Q: What does G0W0 from HSE06 give for monoclinic FeTaTe3 [P21/m, no. 11] (start: HSE06)?
A: The spin splitting of the conduction band edge (HSE06+G0W0) is 0.00 eV and the valence band edge spin splitting (HSE06+G0W0) is 0.00 eV.